Simulation summary

| compound | symmetry | system | theory | remark | Seebeck coefficient S at T = 600 K and doping concentration 1e+18 cm⁻³ [μV K⁻¹] | Seebeck coefficient S at T = 600 K and doping concentration 1e+19 cm⁻³ [μV K⁻¹] | Seebeck coefficient S at T = 600 K and doping concentration 1e+20 cm⁻³ [μV K⁻¹] | Seebeck coefficient S at T = 600 K and doping concentration 1e+21 cm⁻³ [μV K⁻¹] |
|---|---|---|---|---|---|---|---|---|
| orthorhombic Ba3SnTeS4 | Cmcm, orthorhombic | n-type carriers | HSE06+SOC | - | -541 | -344 | -163 | -50 |
| orthorhombic Ag3(NO3)2(N3) | Cmc21, orthorhombic | n-type carriers | HSE06+SOC | - | -737 | -539 | -340 | -141 |
| HfZrS6 | Pm | holes | HSE06+SOC | - | 695 | 497 | 301 | 126 |
| tetragonal AgBi4F13 | I-4, tetragonal | hole carriers | r²SCAN+SOC | The holes are so heavy that they may hop rather than move in bands, which the calculation assumes | 811 | 612 | 414 | 210 |
| scheelite-type PbMoO4 | - | hole carriers | r²SCAN+SOC | - | 764 | 565 | 367 | 173 |
| monoclinic RbLaW2O8 | C2/m, monoclinic | hole carriers | r²SCAN+SOC | The holes are so heavy that they may hop rather than move in bands, which the calculation assumes | 758 | 560 | 361 | 162 |
| double perovskite Ba2ScNbO6 | Fm-3m | holes | HSE06+SOC | - | 814 | 616 | 418 | 222 |
| orthorhombic KSrNb2O6F | Immm, orthorhombic | hole carriers | r²SCAN+SOC | - | 676 | 478 | 282 | 102 |
| tetragonal TlAlSe2 | I4/mcm, tetragonal | hole carriers | r²SCAN+SOC | The undoped crystal's own electrons and holes change the coefficient by 10 μV/K or more up to 10¹⁸ per cm³ at 600 K and up to 10¹⁹ at 900 K, and the second set's often at heavier doping and lower temperature too. Those values hang on the gap, and on giving electrons and holes the same relaxation time. r2SCAN usually makes a gap too narrow. HSE06 gives these bands a gap of 0.79 eV | 571 | 393 | 199 | 51 |
| orthorhombic SrLaAuTe2Se | Cmcm, orthorhombic | hole carriers | r²SCAN+SOC | The undoped crystal's own electrons and holes change the coefficient by 10 μV/K or more up to 10¹⁸ per cm³ at 900 K, and the second set's often at heavier doping and lower temperature too. Those values hang on the gap, and on giving electrons and holes the same relaxation time. r2SCAN usually makes a gap too narrow | 560 | 366 | 192 | 71 |
| BaIr4S8 | C2/m | holes | HSE06+SOC | - | 719 | 521 | 326 | 146 |
| LuOBr | P4/nmm | holes | r²SCAN+SOC | - | 693 | 495 | 302 | 132 |